With DFT (LDA), we obtain for EuMnAlIn₂ [P4/mmm] (remark: another spin order may be lower) a total magnetic moment of 6.97 μB/formula unit.
With DFT-r2SCAN, we obtain for Na15TlPt8H16F64 [C2] a total magnetic moment of 0.00 μB/formula unit.
Calculations on Mo₄AgB₄Sb [I4̄2m] with DFT-PBEsol yield a total magnetic moment of 0.00 μB/formula unit.
Calculations on strontium subnitride (Sr₂N) [R3̄m] with DFT-r2SCAN yield a total magnetic moment of 0.00 μB/formula unit.
Calculations on Li₂In₂GeSe₆ [Cc] with r2SCAN+rVV10 yield a total magnetic moment of 0.00 μB/formula unit.
With r2SCAN+rVV10, we obtain for W₃S₇ [P6₃cm] a total magnetic moment of 0.00 μB/formula unit.
Calculations on erbium titanate pyrochlore with DFT-HSE06 (remark: 4f moments left out) yield a total magnetic moment of 0.00 μB/formula unit.
With DFT-r2SCAN, we obtain for LaIrSi₂ [Cmcm] a total magnetic moment of 0.00 μB/formula unit.
With DFT-r2SCAN, we obtain for LuAuS₂ [P6₃/mmc] a total magnetic moment of 0.00 μB/formula unit.
Calculations on K₃NaO₂ [P4/nmm] with DFT-HSE06 yield a total magnetic moment of 0.00 μB/formula unit.
With r2SCAN+rVV10, we obtain for glaserite-type K₃ScV₂O₈ a total magnetic moment of 0.00 μB/formula unit.
With DFT-r2SCAN, we obtain for Rh₆Sn₅B₂ [P6̄2m] a total magnetic moment of 0.00 μB/formula unit.
Calculations on RuCoGeSi [P21] with DFT-r2SCAN (remark: another spin order may be lower) yield a total magnetic moment of 1.00 μB/formula unit.
Calculations on half-Heusler DyAuPb with DFT-HSE06 (remark: another spin order may be lower) yield a total magnetic moment of 4.95 μB/formula unit.
Calculations on Na₃Mn₄F₁₂ [Im3̄] with r2SCAN+U yield a total magnetic moment of 19.0 μB/formula unit.
With DFT-r2SCAN, we obtain for sodium lanthanum oxide (NaLaO₂) [C2/c] a total magnetic moment of 0.00 μB/formula unit.
Calculations on Ta₂CBi₂ [R3̄m] with r2SCAN+rVV10 yield a total magnetic moment of 0.00 μB/formula unit.
Calculations on CaMn₂SnO₆ [Amm2] with PBE+U (remark: another spin order may be lower) yield a total magnetic moment of 7.23 μB/formula unit.
Calculations on MnCo₂Pb [Fm3̄m] with DFT-PBEsol yield a total magnetic moment of 5.08 μB/formula unit.
With r2SCAN+rVV10, we obtain for TiGeSb [P4/nmm] a total magnetic moment of 0.00 μB/formula unit.
Calculations on Cu₃InSb₂ [Cmcm] with r2SCAN+rVV10 yield a total magnetic moment of 0.00 μB/formula unit.
Calculations on Ru2ClF5 [C2] with r2SCAN+rVV10 yield a total magnetic moment of 2.0 μB/formula unit.
With rev-vdW-DF2, we obtain for RbVOI4 [C2/m] (remark: another spin order may be lower) a total magnetic moment of 0.54 μB/formula unit.
With DFT (LDA), we obtain for Hf₂VSe₄Te₂ [P3m1] (remark: another spin order may be lower) a total magnetic moment of 1.13 μB/formula unit.
With r2SCAN+rVV10, we obtain for NaGdGe₃₀Te₂₄Se₈ [Cm] (remark: the magnetic order is undecided) a total magnetic moment of 7.00 μB/formula unit.
Calculations on Mg₅Se₄I₂ [P3̄m1] with r2SCAN+rVV10 yield a total magnetic moment of 0.00 μB/formula unit.
With SCAN, we obtain for ScAgSn [F4̄3m] a total magnetic moment of 0.00 μB/formula unit.
Calculations on Co2PtNi3 [R-3m] with DFT-PBEsol yield a total magnetic moment of 5.63 μB/formula unit.
With r2SCANh, we obtain for CuMoO2 [R-3m] a total magnetic moment of 0.00 μB/formula unit.
Calculations on AgCuF₆ [P312] with DFT-HSE06 yield a total magnetic moment of 0.00 μB/formula unit.
With r2SCAN+U, we obtain for Be₂CrF₇ [R3̄] a total magnetic moment of 3.0 μB/formula unit.
Calculations on Nd₂MgPtO₆ [P2₁/c] with DFT-r2SCAN (remark: 4f moments left out) yield a total magnetic moment of 0.00 μB/formula unit.